Calculations on NaMgAsO<sub>4</sub> (I-4, No. 82) with PBEsol yield an electron band mass of 0.49 m0.
With r2SCAN+rVV10, we obtain for Ag<sub>2</sub>HfCl<sub>6</sub> (P-31m, No. 162) an electron band mass of 1.30 m0.
With PBEsol, we obtain for Na4Br3I (Pm-3m) an electron band mass of 0.30 m0.
With r2SCAN+rVV10, we obtain for KZnAs (P-6m2, No. 187) an electron band mass of 0.10 m0.